Calculated properties

formula, space group, method, valence band complexity factor Nv*K* from HSE06, smallest principal hole effective mass (HSE06) [m_0], HSE06-calculated hole mass mh along the highest-mass direction [m_0], HSE06 minimum direct VB1–VB2 splitting near the VBM [eV], assured HSE06 complexity factor for holes, "assured m*_DOS,h (HSE06) [m_0]"
ZnGa2SnN4, P-42m, HSE, 3.0, 0.73, 0.98, 0.01, 3.0, 1.65